Simulation summary

At the r2SCAN level, Ti3Nb3Sn2 (R32) shows a magnetic moment of 0.21 Bohr magnetons per atom.
According to MS-B86bl, K2NiF4-type K2CoF4 (I4/mmm) has a magnetic moment of 0.43 Bohr magnetons per atom.